Simulation summary

orthorhombic perovskite barium titanium oxide; rigid-ion Morse (force field) (remark: doubtful); conventional cell volume 128.3 Å³; number of formula units Z 2
CoTa7 [#200]; DFT-PBEsol; conventional cell volume (8 atoms) 135.8 Å³
Th2SbN2 [#139]; DFT-PBE; conventional cell volume 228.4 Å³; number of formula units Z 2
Al2InScN4 [#12]; DFT-PBEsol; conventional cell volume (16 atoms) 161.4 Å³
Pb2SrTe3 [#164]; DFT-r2SCAN; conventional cell volume 216.1 Å³; number of atoms in the cell 6
Ag3AsSe4 [#215]; SCAN+rVV10; conventional cell volume 204.6 Å³; number of formula units Z 1
Mo3TiN4 [#187]; PET-OMat-S (machine-learned potential); conventional cell volume (8 atoms) 79.90 Å³
Cu5FBr4 [#139]; DFT-PBE; conventional cell volume 396.2 Å³; number of formula units Z 2
NbWS4 [Cmmm]; DFT-PBEsol; conventional cell volume (Z = 2) 226.0 Å³
ordered Hf0.75Ti0.25O2 [#121]; DFT-r2SCAN; conventional cell volume (24 atoms) 261.5 Å³; volume per atom 10.89 Å³
In2Ca3Si4 [#12]; DFT-r2SCAN; conventional cell volume (Z = 2) 420.1 Å³
GaSeF [#186]; PET-MAD-S 1.6 (machine-learned potential); conventional cell volume (6 atoms) 95.32 Å³
Ru7Sc4Ge6 [#229]; DFT-r2SCAN; conventional cell volume (34 atoms) 533.5 Å³
GaNiTa [#216]; vdW-DF3-opt1; conventional cell volume (12 atoms) 183.4 Å³
SnSSe [C2/m]; MACE-MPA-0+D3(BJ) (machine-learned potential); conventional cell volume (12 atoms) 285.4 Å³
AgKCs2O2 [#58]; r2SCAN+rVV10; conventional cell volume (Z = 2) 302.0 Å³; volume per atom 25.17 Å³